Computed values

* YSb$_{2}$O$_{4}$Cl (P4/mmm, No. 123): HSE06 volume of the unit cell 123.7 Å³, number of atoms in the cell 8
* Ag$_{3}$Pd (P6$_{3}$/mmc, No. 194): SevenNet-l3i5 (machine-learned potential) volume of the unit cell 138.2 Å³, number of atoms in the cell 8
* GaAl2P3 (Cc): HSE06 volume of the conventional unit cell 490.5 Å³, number of atoms in the cell 24
* Ag2Se (Pnma): HSE06 conventional cell volume 248.5 Å³, number of formula units Z 4
* cuprous oxide (C2/m, No. 12): r²SCAN+U+rVV10 unit-cell volume (Z = 40) 1530 Å³
* Bi$_{2}$CeLi$_{3}$ (P$\bar{3}$m1, No. 164): HSE06 volume of the unit cell 143.1 Å³, number of formula units Z 1
* h-iron(II,III) oxide (Cmcm, No. 63): r²SCAN+U unit cell volume (Z = 4) 276.4 Å³, volume per atom 9.870 Å³
* Mg$_{7}$Si$_{2}$O$_{14}$H$_{6}$ phase A: r2SCAN cell volume V (58 atoms) 509.2 Å³
* chromium germanium carbide MAX phase: LDA unit cell volume 84.48 Å³, number of atoms in the cell 8
* CaPbZr2O6 (P4mm): SevenNet-l3i5 (machine-learned potential) unit cell volume (10 atoms) 149.9 Å³
* InAgPtMg (F$\bar{4}$3m, No. 216): r2SCAN volume of the conventional unit cell 280.2 Å³, number of formula units Z 4
* Pd7InSb2As2 (C2/m): PET-OMAD-S (machine-learned potential) unit cell volume 455.1 Å³, number of atoms in the cell 24